Simulation summary

| formula | functional | volume of the conventional unit cell (hexagonal axes) [Å³] | number of formula units Z | volume per atom [Å³] |
|---|---|---|---|---|
| alpha-NaFeO2-type KBiSe2 | r2SCAN+rVV10 | 359.5 | 3 | 29.96 |